La2CP (P1) by r2SCAN meta-GGA => DOS at E_F 0.36 per eV per atom
Ru4CuAl5 (P4/mmm), +3% uniaxial strain along [100] by BLYP => N(E) within ~0.2 eV of E_F 0.577 states/eV per atom
Cs4(SH)2Se (I4/mmm) by r²SCAN+rVV10 => CBM effective mass 0.53 m_0
MgIn2GeO6 (R3) by r2SCAN meta-GGA => average volume per atom 11.0 A^3/atom
CuAlSe2 (P42/m) by r²SCAN+rVV10 => bulk modulus B 18 GPa [experiment: CuAlSe2 (chalcopyrite, I-42d): bulk modulus 84 GPa]
α-GaN, (Ca_Ga–Be_i) defect complex by HSE06 hybrid DFT => complex binding energy (isolated defects minus complex) for E_F at the VBM 1.06 eV, complex binding energy (isolated defects minus complex) for E_F at midgap 1.58 eV, complex binding energy (isolated defects minus complex) for E_F at the CBM 1.58 eV, complex binding energy (isolated defects minus complex) for neutral defects 4.29 eV
SrSi on SiGe(001) by r²SCAN with HSE06 band edges => electron injection barrier 0.68 eV, hole injection barrier 0.35 eV
BaAu2 (P6/mmm) by HSE06 + SOC => undoped thermopower at 300 K with ∇T along a -6 μV/K, undoped thermopower at 600 K with ∇T along a -11 μV/K, undoped thermopower at 900 K with ∇T along a -16 μV/K, thermoelectric power of the undoped crystal parallel to the c axis at 300 K -7 μV/K, thermoelectric power of the undoped crystal parallel to the c axis at 600 K -12 μV/K, thermoelectric power of the undoped crystal parallel to the c axis at 900 K -17 μV/K
Pb2Zn2SeSTe2 (Pm), on the lattice of Pb2Sn2SeSTe2 by r2SCAN meta-GGA (remark: doubtful: a control may not isolate what it is meant to, or may not be quite as described) => lowest optical-branch frequency at the BZ center (negative for an imaginary mode) 30.43 cm⁻¹
TlCdCrI6 (P312) by sX-LDA => calculated bandgap 0.98 eV
La2Pt4AuGe3 (P-4m2) by r2SCAN meta-GGA => density ρ 12.3 g/cm^3
Mg4Zn3O7 (R3m) by rigid-ion Morse (force field) => lowest optical-branch frequency at the BZ center (negative for an imaginary mode) 76.76 cm⁻¹
BaCaZn2Cd2 (P-3m1) by DFT (PBEsol) => lowest optical-branch frequency at the BZ center (negative for an imaginary mode) 57.85 cm⁻¹
HfFeRuSn (F-43m), at 300 K by r2SCAN meta-GGA => lattice thermal conductivity 18 W m-1 K-1, lattice contribution to thermal conductivity in the isotopically pure limit 20 W m-1 K-1, lattice thermal conductivity at a grain size of 100 nm 11 W m-1 K-1, thermal diffusivity α (lattice only) 7.2 mm²/s, constant-volume heat capacity 2.47 MJ/(m³ K), C_v-weighted anharmonic phonon linewidth as % of frequency 0.35
WPd5Pt6 (Immm) by r2SCAN meta-GGA => average Bader volume of W 12.4 Å³, average Bader volume of Pd 14.1 Å³, average Bader volume of Pt 16.3 Å³
orthorhombic Cu2ZnGeS4, negative charge carriers (e⁻) by r²SCAN + SOC (remark: The undoped crystal's own electrons and holes change the coefficient by 10 μV/K or more up to 10¹⁸ per cm³ at 900 K, and the second set's often at heavier doping and lower temperature too. Those values hang on the gap, and on giving electrons and holes the same relaxation time. r2SCAN usually makes a gap too narrow. HSE06 gives these bands a gap of 1.77 eV) => thermopower at 300 K for a doping level of 1e+18 cm⁻³ -290 μV/K, thermopower at 300 K for a doping level of 1e+19 cm⁻³ -120 μV/K, thermopower at 300 K for a doping level of 1e+20 cm⁻³ -59 μV/K, thermopower at 300 K for a doping level of 1e+21 cm⁻³ -46 μV/K